Computed values

* B2 O6 Pb1 Sr1 in R-3, +3% (0001) biaxial strain, out-of-plane dimension fixed: MACE-MPA-0 (machine-learned potential) energy relative to the unstrained cell 17.36 meV/atom, mean in-plane stress, positive in tension 6.563 GPa
* Al1 B1 N2 in Pc, [001] axis strained by +1.5%, remaining dimensions unchanged: r²SCAN+rVV10 energy relative to the unstrained cell 3.725 meV/atom, uniaxial stress, positive in tension 9.320 GPa